First-principles data

1. RuSbS (P21/c): r2SCAN heat capacity per unit mass at 300 K 0.265 J g⁻¹ K⁻¹
2. rhombohedral tricalcium silicate (R3m): r2SCAN heat capacity per unit mass at 300 K 0.747 J g⁻¹ K⁻¹
3. BeGeSb2 (I-42d): r2SCAN+rVV10 heat capacity per unit mass at 300 K 0.272 J g⁻¹ K⁻¹
4. PtIn$_6$Ge$_2$O$_9$ (Fm$\bar{3}$m): r2SCAN heat capacity per unit mass at 300 K 0.318 J g⁻¹ K⁻¹
5. calcium scandate (Pnma): r2SCAN heat capacity per unit mass at 300 K 0.720 J g⁻¹ K⁻¹
6. benitoite-type SnBaSi3O9: r2SCAN heat capacity per unit mass at 300 K 0.477 J g⁻¹ K⁻¹